Calculated properties

Compound, Symmetry, System, Functional, Result
Mg3PdPt12, P4/mmm, -, DFT-r2SCAN, average volume per atom 15.2 Å3/atom
LiCu2AgZrSe4, P-42m, +4.5% shear strain between [001] and [100], TASK, computed lowest direct band-gap energy E_dir 2.534 eV